DFT results

Calculations on C5H5Cl3GaN [P2_1/c] with HSE06+D3(BJ) yield a cell volume of 881.7 Å³ and a number of formula units Z of 4.